Calculated properties

r²SCAN predicts that the AlOs4TaTiSc(112) surface [#123] has a specific surface energy of 2.85 J/m².
r²SCAN gives Yb2O2Se [#164] a bulk modulus B_0 of 108 GPa.